Calculated properties

ZrNbTa2Ge2 (P4mm) was studied in PBEsol+DMFT, where its γel equals 6.996 mJ/(mol K²).

Within r2SCAN, hexagonal Nb₄GeSiC₂ (P6̄m2, No. 187) is found to have a hull distance of 34 meV atom⁻¹, a cohesive energy of the solid of 6.79 eV per atom, a N(EF) of 0.33 per eV per atom, a bare electronic specific heat coefficient γ of 6.16 mJ/(mol K²) and a D_calc of 7.28 g/cc.